Computed values

CrZrSnO₆ (space group P4₂nm, #102) was studied in DFT-HSE06, where its theoretical direct band gap equals 2.32 eV and its theoretical band gap including spin-orbit coupling equals 2.21 eV.